[LDA] In4TeSe2S (P3m1, trigonal): unit cell volume = 232.1 Å³, number of formula units Z = 1
[r²SCAN+rVV10] LiFeScS3 (lithium iron scandium sulfide) (C2/m, monoclinic): unit cell volume = 401.5 Å³, number of atoms in the cell = 24
[GGA-PBEsol] orthorhombic LaGaO3 (Pnma, orthorhombic): unit cell volume = 234.8 Å³, number of formula units Z = 4, volume per atom = 11.74 Å³
[GGA-PBEsol] InLu5N6 (C2/m): unit cell volume (24 atoms) = 312.0 Å³
[PET-OMat-S (machine-learned potential)] Co3Ni (Pm-3m): unit cell volume = 43.30 Å³, number of formula units Z = 1
[GGA-PBEsol] In2GaAl3As6 (indium gallium aluminum arsenide) (Cm, monoclinic): unit cell volume = 588.6 Å³, number of atoms in the cell = 24, volume per atom = 24.53 Å³
[GGA-PBEsol] MnCo3 (R-3m): unit cell volume (hexagonal axes, Z = 3) = 130.6 Å³, volume per atom = 10.88 Å³
[revPBE+D3] Gd(NO3)(OH)2 (P2_1, monoclinic): unit cell volume (18 atoms) = 184.0 Å³
[GGA-PBEsol] GeGa2Te4 (R-3m, rhombohedral): unit cell volume (hexagonal axes, Z = 3) = 541.2 Å³, volume per atom = 25.77 Å³
[GGA-PBEsol] Ba2CaNbO6 (barium calcium niobium oxide) (C2/m, monoclinic): unit cell volume = 300.5 Å³, number of atoms in the cell = 20
[GGA-PBE] rock-salt PbTe: unit cell volume = 283.2 Å³, number of formula units Z = 4
[GGA-PBEsol] Co3Ag3Sn2 intermetallic (Pmm2, orthorhombic): unit cell volume = 123.0 Å³, number of formula units Z = 1
[PBE+U] GdAu2Sn4 intermetallic (Pnma, orthorhombic): unit cell volume = 704.8 Å³, number of formula units Z = 4, volume per atom = 25.17 Å³
[r²SCAN+rVV10] PbRu(CN)4 (P2_1, monoclinic): unit cell volume = 398.4 Å³, number of atoms in the cell = 20
[MS-B86bl] MgGe2 (magnesium germanide) (P6/mmm, hexagonal): unit cell volume (3 atoms) = 57.79 Å³, volume per atom = 19.26 Å³
[r²SCAN] LaRh2B2C (I4/mmm, tetragonal): unit cell volume = 155.6 Å³, number of formula units Z = 2, volume per atom = 12.96 Å³
[PET-MAD-S 1.6+D3(BJ) (machine-learned potential)] CsRbNa2TiTe4 (P2, monoclinic): unit cell volume = 358.0 Å³, number of atoms in the cell = 9, volume per atom = 39.77 Å³
[non-SCC DFTB (tight binding)] SiO2 (I4_1/amd, tetragonal): unit cell volume (Z = 4) = 98.16 Å³, volume per atom = 8.180 Å³
[GGA-PBE] Na2PtO2 (Immm): unit cell volume = 141.6 Å³, number of atoms in the cell = 10
[r²SCAN] In4C4PH12ClF12 (R3m, rhombohedral): unit cell volume (hexagonal axes) = 1120 Å³, number of atoms in the cell = 102
[LDA] SbVSe4 (P2/m, monoclinic): unit cell volume = 132.3 Å³, number of atoms in the cell = 6
[HSE] Ca2Mg3InZn4 (C222): unit cell volume (Z = 2) = 458.6 Å³
[HSE06+D3] ordered Hg0.8Cd0.2O (P1, triclinic): unit cell volume = 155.0 Å³, number of atoms in the cell = 10
[GGA-PBE] CoNi2Cu3 intermetallic (Pmmm, orthorhombic): unit cell volume (Z = 1) = 68.16 Å³
[r²SCAN+rVV10] Ba3BeZr6Cl18 (barium beryllium zirconium chloride) (R-3c, rhombohedral): unit cell volume (hexagonal axes) = 4245 Å³, number of atoms in the cell = 168
[GGA-PBEsol] GdLaPd4 intermetallic (F-43m, cubic): unit cell volume (Z = 4) = 452.0 Å³
[WC] Cu: unit cell volume = 45.10 Å³, number of atoms in the cell = 4
[GGA-PBEsol] Sr2AlTaSe6 (strontium aluminum tantalum selenide) (C2/m, monoclinic): unit cell volume (20 atoms) = 489.7 Å³, volume per atom = 24.48 Å³
[PBE+U] RbTl2CrF6 (rubidium thallium chromium fluoride) (Fm-3m, cubic): unit cell volume = 778.8 Å³, number of formula units Z = 4
[MACE-MPA-0 (machine-learned potential)] FeIr3 (P63/mmc) (remark: not the ground state): unit cell volume (Z = 2) = 110.9 Å³, volume per atom = 13.86 Å³
[HSE] Cs2CaS2 (cesium calcium sulfide) (Ibam, orthorhombic): unit cell volume = 767.1 Å³, number of atoms in the cell = 20
[r²SCAN] Nb6C5N (P-31m, trigonal): unit cell volume (12 atoms) = 133.3 Å³, volume per atom = 11.11 Å³